Co2V2O5(SeO3)2(001) slab in P21/m, terminated by 2 O over Se, from the bulk band edges by DFT-HSE06 → E_vac − E_VBM 6.5 eV